intermetallic Cr$_{3}$Ni (Cmmm, #65)
functional: r2SCAN
occupation n_3d per Cr atom: 5.1
chromium 3d band centre (filled states only, Fermi level at zero): -2.44 eV
occupation n_3d per Ni atom: 8.8
nickel 3d band centre (filled states only, Fermi level at zero): -2.01 eV

ZnMoTeO$_{6}$ (P2$_{1}$2$_{1}$2, #18)
functional: r2SCAN+rVV10
occupation n_3d per Zn atom: 9.9
mean energy of the filled zinc 3d states measured from the valence band edge: -4.05 eV
occupation n_4d per Mo atom: 3.4
mean energy of the filled molybdenum 4d states measured from the valence band edge: -4.12 eV
occupation n_5s per Te atom: 1.4
mean energy of the filled tellurium 5s states measured from the valence band edge: -7.65 eV